Calculated properties

At the r²SCAN level, G-phase Hf6Co7Al16 shows a mean Bader charge (Hf) of 1.16 e, a mean Bader charge (Co) of -3.54 e and a mean Bader charge (Al) of 1.11 e.
According to r²SCAN+rVV10, monoclinic PdSiSe3 (space group C2/m) (for T = 300 K) has a lattice thermal conductivity within one 100 nm grain (a) of 0.65 W/(m K), a lattice thermal conductivity within one 100 nm grain (b) of 16 W/(m K) and a lattice thermal conductivity within one 100 nm grain (c) of 0.80 W/(m K).
At the r²SCAN + spin-orbit coupling level, positive charge carriers (holes) in rhombohedral SrGa2O(BO3)2 (space group R32) (remark: The holes are so heavy that they may hop rather than move in bands, which the calculation assumes) shows a Seebeck coefficient at 900 K (doping 1e+18 per cm³) of 859 μV/K, a Seebeck coefficient at 900 K (doping 1e+19 per cm³) of 661 μV/K, a Seebeck coefficient at 900 K (doping 1e+20 per cm³) of 462 μV/K and a Seebeck coefficient at 900 K (doping 1e+21 per cm³) of 262 μV/K.
According to HSE06, Rb2K3InI6 (space group C2/m) has a theoretical band gap of 3.76 eV.